Computed values

Calculations on InGaHfS5 (R3m) with r2SCAN+rVV10 yield a ρ of 4.87 g/cm³ and a cohesive energy of the solid of 4.62 eV atom⁻¹. Experimentally, FeO (wüstite, NaCl type, Fm-3m) has a density of 5.7 g/cm³ (iron-deficient Fe1-xO). With r2SCAN+U, we obtain for iron monoxide (FeO) (P-1) a ρ of 5.81 g/cm³ and an E_hull (compound itself excluded from the hull) of 20 meV atom⁻¹. Calculations on Na3Li2Ge2S5 (P-1) with DFT (r2SCAN) yield a volume per atom of 21.1 Å^3/atom. Calculations on Ta3Co2Si3 (Cmcm) (element: Co) with DFT (r2SCAN) yield a principal EFG component Vzz at Co of 3.09 10²¹ V/m², a field-gradient asymmetry (Vxx − Vyy)/Vzz at the Co nucleus of 0.04, a quadrupolar coupling constant (CQ) of ⁵⁹Co of 31.41 MHz and a position of the highest-frequency line in the Co-59 NQR spectrum of 6.73 MHz. With DFT (r2SCAN), we obtain for LaFeTcO6 (P1) a maximum on-site magnetic moment of 3.76 μ_B, a μ0M of 0.41 T, a magnitude of the spin polarisation of the Fermi-level density of states of 100 % and an energy of the lowest non-ferromagnetic order relative to the ferromagnetic state of 111 meV per magnetic atom. Calculations on Be4OF6 (P6_3mc) with a switching path (energies and Berry phases in r2SCAN+rVV10) yield an intrinsic ferroelectric switching field Esw of 96.3 MV/cm. Calculations on C3H7O3Br (P1) with r2SCAN+rVV10 yield a net magnetic moment μ of 0.00 μ_B/atom. With CHGNet 0.3.0 (machine-learned potential), we obtain for cubic perovskite barium zirconium oxide ((110) biaxial strain, ε = +0.8%) an energy difference ΔE with respect to the unstrained lattice of 1.532 meV atom⁻¹ and a mean in-plane stress σ∥ (positive = tensile) of 1.964 GPa.